Simulation summary

With LDA, we obtain for Sr$_{2}$Pb (Fm$\bar{3}$m) a formation energy from the elements of -0.58 eV per atom.
With r²SCAN, we obtain for BaRhAuP (P4/nmm) a formation energy from the elements of -0.92 eV per atom.
Calculations on Ba$_{2}$InSn$_{2}$ (C2/m) with r²SCAN yield a formation energy from the elements of -0.73 eV per atom.
With r²SCAN, we obtain for Na$_{2}$YPuO$_{6}$ (R3) a formation energy from the elements of -2.67 eV per atom.
With r²SCAN, we obtain for U$_{2}$N$_{2}$Se (P$\bar{3}$m1) a formation energy from the elements of -1.81 eV per atom.
Calculations on Fr$_{2}$Ga$_{3}$ (I4/mmm) with r²SCAN yield a formation energy from the elements of -0.16 eV per atom.
With BLYP, we obtain for AgSn$_{4}$Se$_{5}$ (I4/m) (remark: doubtful: it includes the strain energy of another functional's geometry) a formation energy from the elements of -0.29 eV per atom.
With r²SCAN, we obtain for KRaEuWO6 (F-43m) a formation energy from the elements of -2.76 eV per atom.
Calculations on orthorhombic barium iodide with r2SCAN+rVV10, corrected for spin-orbit coupling yield a formation energy from the elements of -2.08 eV per atom. When it is measured, the formation enthalpy is -144 kcal/mol (PbCl2 type, 298 K).
Calculations on Y$_{2}$VZnN (P4/mmm) with r²SCAN yield a formation energy from the elements of -0.88 eV per atom.
With r²SCAN, we obtain for Li$_{2}$AgTaTe$_{4}$ (P2/m) a formation energy from the elements of -0.53 eV per atom.
Calculations on SnGe2Br6 (C2/m) with LDA yield a formation energy from the elements of -0.90 eV per atom.
Calculations on CuGaZrS$_{3}$ (Cmcm) with r²SCAN yield a formation energy from the elements of -1.03 eV per atom.
Calculations on Ta$_{2}$Co$_{6}$B (Fm$\bar{3}$m) with revTPSS yield a formation energy from the elements of -0.33 eV per atom.
With SCAN+rVV10, we obtain for KCd$_{2}$Hg$_{2}$As$_{3}$ (R$\bar{3}$m) (remark: doubtful: it includes the strain energy of another functional's geometry) a formation energy from the elements of -0.20 eV per atom.
With LDA, we obtain for ordered Mg$_{0.25}$Zn$_{0.75}$O (P2$_{1}$/m) (remark: doubtful: it includes the strain energy of another functional's geometry) a formation energy from the elements of -1.99 eV per atom.
Calculations on CuCd$_{2}$GaTe$_{4}$ (I$\bar{4}$2m) with r2SCAN+rVV10 yield a formation energy from the elements of -0.39 eV per atom.
With r2SCAN+rVV10, we obtain for Ca$_{5}$Bi$_{3}$F (I4/mcm) a formation energy from the elements of -1.62 eV per atom.
Calculations on zinc-blende Ge$_{0.5}$Si$_{0.5}$ with HSE06+D3 yield a formation energy from the elements of 0.02 eV per atom.
With r²SCAN, we obtain for silver thioarsenate (Pmn2$_{1}$) a formation energy from the elements of -0.15 eV per atom.
Calculations on LiAcBi (P4/nmm) with r2SCAN+rVV10 yield a formation energy from the elements of -0.88 eV per atom.
With r²SCAN, we obtain for La$_{4}$Al$_{2}$O (I4/mmm) a formation energy from the elements of -1.05 eV per atom.
Calculations on Hf$_{2}$Nb$_{3}$N$_{4}$ (P$\bar{3}$m1) with r²SCAN yield a formation energy from the elements of -1.48 eV per atom.
With r²SCAN, we obtain for Zn$_{3}$PdCu$_{4}$ (Im$\bar{3}$m) a formation energy from the elements of -0.14 eV per atom.